Simulation summary

| compound | symmetry | system | functional | remark | result |
|---|---|---|---|---|---|
| BaIrAuSb2 (barium iridium gold antimonide) | #129 | Sb-121 Mossbauer data | r²SCAN+rVV10 | - | average Mössbauer isomer shift (IS) referenced to InSb 0.96 mm/s |
| CsTlZnBr4 (cesium thallium zinc bromide) | #11 | - | r²SCAN with spin–orbit coupling | - | energy separation of the spin-split valence bands 0.00 meV; spin-splitting coefficient αVB 0.00 eV Å; spin-orbit-induced spin splitting in the conduction band 0.00 meV; spin-splitting coefficient αCB 0.00 eV Å |
| amorphous B55Ca45 oxide | - | - | r²SCAN+rVV10 | a learned potential made the glass | specific mass 2.70 g/cm3 |
| BaGaAlTe4 | P4/nbm | Al vacancy | r²SCAN+rVV10 with HSE06 band edges | further charges may be stable | number of unpaired electrons per defect of charge +2 1; number of unpaired electrons per defect of charge +1 0.00; number of unpaired electrons per defect of charge -1 0.00; number of unpaired electrons per defect of charge -2 1 |
| PbGe2Si5 | #156 | - | DFT-PBEsol | - | lowest zone-center optical phonon frequency (negative if imaginary) 31.48 1/cm |
| Sc4ZrO | C2/c | (001) surface, ending in half a plane of O over Sc | DFT-r2SCAN | - | work function 3.12 eV |
| La3Cu2CoO9 | P-3m1 | - | r²SCAN+U | has imaginary modes; without LO-TO splitting | ω_max(Γ) 641 1/cm |
| Tl2SrInI6 | R3 | - | r²SCAN+rVV10 shifted to the HSE06 gap | - | refractive index at 589 nm (E ⊥ c) 2.27; nc(589 nm) 2.35 |
| BaMgZn2Ge2 | P-3m1 | - | DFT-r2SCAN | - | G-modulus 27.8 GPa; elastic modulus (E) 71.5 GPa; ν 0.29; volumetric mass density 5.52 g/cm3; B 53.7 GPa; universal elastic anisotropy index 3.0 |
| Zr4IrZn intermetallic | #97 | - | DFT-r2SCAN | - | ΔEf -0.45 eV per atom |
| DyPtSn intermetallic | #189 | - | DFT-r2SCAN | - | wavelength at the reflectance minimum 460 nm; reflectivity at the dip wavelength 40 % |
| CaLa3P4 (calcium lanthanum phosphide) | #221 | - | r²SCAN+rVV10 | - | volume-normalized absorption cross section of a small nanosphere in water (400–700 nm) 13 μm²/μm³; volume-normalized absorption cross section of a small nanosphere in water (700–1350 nm) 12 μm²/μm³ |
| TaSiGe | P3112 | - | DFT-r2SCAN | - | electronic density of states near the Fermi level (within about 0.4 eV) 0.286 states/eV per atom; modulus of rigidity (Hill average) 134.6 GPa; E_Hill 322.8 GPa; ΔE_mix vs. P6422 TaSi2 and P6422 TaGe2 26.21 meV per atom; Poisson's ratio (Voigt–Reuss–Hill average) 0.199; longitudinal sound velocity vl (polycrystalline) 5.911 km s⁻¹ |
| Mg2ZrZn9 | R-3m | - | DFT-r2SCAN | - | imaginary part of the interband dielectric function at 0.5 eV 109; imaginary part of the interband dielectric function at 0.75 eV 43; imaginary part of the interband dielectric function at 1 eV 30; imaginary part of the interband dielectric function at 1.25 eV 36; imaginary part of the interband dielectric function at 1.5 eV 39; imaginary part of the interband dielectric function at 2 eV 28 |
| ZrTaTe4 (zirconium tantalum telluride) | #164 | (0001) facet | r²SCAN+rVV10 | - | surface energy σ 0.20 J m⁻² |
| Y2Pt3InSi4 (yttrium platinum indium silicide) | #115 | - | DFT-r2SCAN | - | mean imaginary dielectric constant ε₂ due to interband transitions at wavelengths of 800 to 2500 nm 22 |
| Ti4S5O | #5 | - | DFT-r2SCAN | - | isotropic aggregate VS 3.886 km s⁻¹; Debye temperature ΘD from the average sound velocity 503.2 K |
| CaFe3Si4O12 | C2 | - | r²SCAN+U | has imaginary modes; without LO-TO splitting | ω_max(Γ) 1040 1/cm |
| Fr2TlAs (francium thallium arsenide) | #38 | - | r²SCAN shifted to the HSE06 gap with spin–orbit coupling | - | refractive index extrapolated to infinite wavelength 3.30; ε_inf 10.9; RI at 589 nm 2.76; birefringence Δn at long wavelengths 0.870; double refraction for 589 nm light 0.625; photon energy at which the direct absorption coefficient reaches 1 μm⁻¹ 0.44 eV |
| C18H24CdN10O6 | #2 | - | r²SCAN+rVV10 | - | stiffness matrix element C11 21.3 GPa; stiffness matrix element C12 11.5 GPa; stiffness matrix element C13 13.2 GPa; stiffness matrix element C22 26.3 GPa; stiffness matrix element C23 18.7 GPa; stiffness matrix element C33 56.9 GPa |
| C2N2S | #61 | (100) biaxial strain, ε = +2% | GW (G0W0 from PBE) | - | theoretical E_gap 6.88 eV |
| LaPd2Si (lanthanum palladium silicide) | #166 | lattice fixed to that of LaPd2Ga | DFT-PBEsol | - | lowest zone-center optical phonon frequency (negative if imaginary) 81.99 1/cm |
| LiMgCuGa intermetallic | #186 | - | DFT-r2SCAN | - | G-modulus 34 GPa; elastic modulus (E) 85 GPa |
| LaNb2O6Cl | #62 | - | DFT-r2SCAN | - | me* along b 0.53 mₑ; electron effective mass along a 1.4 mₑ; electron effective mass along the c axis 1.9 mₑ |
| CuPS3 | #136 | under 2 GPa pressure | DFT-HSE06 | - | electron effective mass m* 1.22 mₑ |
| samarium vanadate | #141 | free holes | DFT-HSE06 | - | S (900 K, doping 1e+18 cm⁻³) 885 μV K⁻¹; S (900 K, doping 1e+19 cm⁻³) 686 μV K⁻¹; S (900 K, doping 1e+20 cm⁻³) 488 μV K⁻¹; S (900 K, doping 1e+21 cm⁻³) 290 μV K⁻¹ |
| Hg4Se3S | Pmn21 | - | r²SCAN with spin–orbit coupling | The undoped crystal's own electrons and holes change the coefficient by 10 μV/K or more up to 10¹⁹ per cm³ at 300 K, up to 10²⁰ at 600 K and up to 10²⁰ at 900 K, and the second set's often at heavier doping and lower temperature too. Those values, of which some even have their sign reversed, hang on the gap, and on giving electrons and holes the same relaxation time. r2SCAN usually makes a gap too narrow. HSE06 gives these bands a gap of 0.01 eV | thermopower S (undoped, T = 300 K) -82 μV K⁻¹; thermopower S (undoped, T = 600 K) -70 μV K⁻¹; thermopower S (undoped, T = 900 K) -63 μV K⁻¹ |
| antiperovskite K3OI | - | H_i, at the allowed chemical potentials that minimize its formation energy | r²SCAN+rVV10 with HSE06 band edges | further charges may be stable | formation energy at the VBM for charge state +1 -1.16 eV; formation energy at the VBM for charge state -1 3.26 eV |
| Y10Al3Sb3 (yttrium aluminum antimonide) | #189 | - | DFT-r2SCAN | - | net spin moment with SOC 1.14 μB per formula unit |
| Ni9AuSn2 intermetallic | #123 | - | PBEsol+DMFT | - | largest lasting magnetic moment of any d shell in the paramagnetic regime 0.310 μB; maximum instantaneous local moment of a d shell 1.023 μB; effective mass enhancement 1.873 |
| Y2ScPt6Pd3 | C2/m | -0.75% biaxial strain in the (010) plane | DFT-r2SCAN | - | lowest zone-center optical phonon frequency (negative if imaginary) 75.60 1/cm |
| Mg4Te3S | #25 | - | r²SCAN with spin–orbit coupling | - | energy separation of the spin-split valence bands 7 meV; spin-splitting coefficient αVB 0.24 eV Å; spin-orbit-induced spin splitting in the conduction band 0.00 meV |